Simulation summary

DFT-r2SCAN predicts that orthorhombic MgRh2B (space group Pmma) has a bandwidth of hyperbolic dispersion of 0.00 eV and an average interband contribution to Im(ε) in the 800–2500 nm range of 24.